{"formula": "Zr2HfTi3O2", "sg": "Imm2", "xc": "PBEsol+DMFT", "electronic heat capacity coefficient [mJ/(mol K²)]": 12.688}